{"formula": "Ru2AlSn", "sg": "P4/mmm", "xc": "r2SCAN meta-GGA", "hull distance [meV/atom]": 21, "cohesive energy per atom [eV per atom]": 5.26, "density of states at the Fermi energy [per eV per atom]": 0.32, "bare electronic specific heat coefficient γ [mJ/(mol K²)]": 3.04, "density [g/cc]": 9.74, "formation energy with SOC [eV per atom]": -0.394}
{"formula": "BaCo₂P₂O₈", "sg": "R3̄, No. 148", "xc": "r2SCAN+U", "phonon entropy Sph(50 K) [J/(mol K)]": 17, "phonon entropy Sph(100 K) [J/(mol K)]": 62, "phonon entropy Sph(200 K) [J/(mol K)]": 156, "phonon entropy Sph(298 K) [J/(mol K)]": 237, "phonon entropy Sph(600 K) [J/(mol K)]": 416, "phonon entropy Sph(1000 K) [J/(mol K)]": 568}
{"formula": "VNbHf₂N₄", "sg": "Cm, No. 8", "xc": "PBEsol+DMFT", "electronic specific heat coefficient [mJ/(mol K²)]": 7.584}
{"formula": "ordered RuAl₀.₅Ga₀.₅", "sg": "P4/mmm, No. 123", "xc": "DFT (PBEsol)", "linear CTE α_avg (300 K) [ppm/K]": 8.835, "Gruneisen gamma at 300 K": 2.049, "CP(T = 300 K) [J/(mol K)]": 47.46, "entropy at 298.15 K [J/(mol K)]": 57.02}
{"formula": "AuPb₂(s)", "xc": "r2SCAN meta-GGA", "volume change relative to the constituent elements [%]": -1.48, "heat of formation (ΔH_form) [kJ/mol]": -23.61, "energy relative to competing phases [kJ/mol]": -5.4}
{"formula": "Ga₂ZnSc₂", "sg": "C2/m, No. 12", "xc": "r2SCAN meta-GGA", "hull distance [meV/atom]": 32, "cohesive energy per atom [eV per atom]": 3.65, "density of states at the Fermi energy [per eV per atom]": 0.43, "bare electronic specific heat coefficient γ [mJ/(mol K²)]": 5.10, "density [g/cc]": 5.33}
{"formula": "Al₂HgSi₃As₄", "sg": "C2, No. 5", "case": "temperature: 300", "xc": "self-consistent phonons (a learned potential corrected by r2SCAN+rVV10, on DFT's structure as the potential relaxed it when warm)", "vibrational contribution to the free energy at 300 K by SCPH with an interatomic potential corrected to the r2SCAN level [meV/atom]": -1.9, "vibrational entropy at 300 K from SCPH with an r2SCAN-corrected machine-learning potential [J/(mol K)]": 288, "SCPH stabilisation temperature with a machine-learned force field corrected to the r2SCAN level [K]": 0.0, "σ^A (300 K, SCPH, r2SCAN-corrected MLIP, no zero-point motion)": 0.19}
{"formula": "Cu3Sn with Zn on 2 of 10 Sn sites", "xc": "r2SCAN meta-GGA", "volume change relative to the constituent elements [%]": -8.09, "heat of formation (ΔH_form) [eV/atom]": -0.01020, "energy relative to competing phases [eV/atom]": 0.022}
{"formula": "Ni₆Nb₇", "sg": "R3̄m, No. 166", "xc": "r2SCAN meta-GGA", "hull distance [meV/atom]": 0.0, "cohesive energy per atom [eV per atom]": 5.82, "density of states at the Fermi energy [per eV per atom]": 0.98, "bare electronic specific heat coefficient γ [mJ/(mol K²)]": 29.9, "density [g/cc]": 8.95}
{"formula": "Sn₂PbTe₃", "sg": "P3̄m1, No. 164", "xc": "DFT (PBEsol)", "frequency of the lowest Γ-point optical mode (negative values denote imaginary frequencies) [cm^-1]": 27.66, "linear CTE α_avg (300 K) [ppm/K]": 19.05, "linear thermal expansivity normal to the c-axis at 300 K [ppm/K]": 20.02, "αc at 300 K [ppm/K]": 17.12, "Gruneisen gamma at 300 K": 2.067, "CP(T = 300 K) [J/(mol K)]": 153.06}
{"formula": "Co₂TiTa", "sg": "P4/mmm, No. 123", "case": "-3% strain applied along the [001] axis", "xc": "PBEsol+DMFT", "electronic specific heat coefficient [mJ/(mol K²)]": 15.136}
{"formula": "La3CoSn3", "sg": "C2/m", "xc": "r2SCAN meta-GGA", "hull distance [meV/atom]": 84, "cohesive energy per atom [eV per atom]": 4.46, "density of states at the Fermi energy [per eV per atom]": 0.36, "bare electronic specific heat coefficient γ [mJ/(mol K²)]": 6.02, "density [g/cc]": 6.83, "formation energy with SOC [eV per atom]": -0.707}